DFT results

strontium oxide (P63/mmc)
functional: DFT (r2SCAN)
ρ_calc: 5.04 g/cm3
energy relative to the most stable decomposition products: 48 meV atom⁻¹
atomisation energy per atom: 5.25 eV/atom
experimental value: SrO (Fm-3m): cohesive energy 1002 kJ/mol (atomization energy of the solid); SrO (rock-salt, Fm-3m): density 5.1 g/cm³

B2 YIn (Pm-3m)
functional: DFT (LDA)
elastic stiffness constant C44: 53.60 GPa
Poisson's ratio (Hill): 0.346

K2LiAlP2 (Ibam)
functional: DFT (r2SCAN)
ρ_calc: 2.09 g/cm3
energy relative to the most stable decomposition products: -75 meV atom⁻¹
atomisation energy per atom: 3.07 eV/atom

TaCoAl10 (R-3), -1.6% biaxial strain in the (0001) plane
functional: EAM (force field)
remark: doubtful: it relaxed to a cell whose proportions differ from the given one's by over 8%
average volume per atom: 16.0 Å³ per atom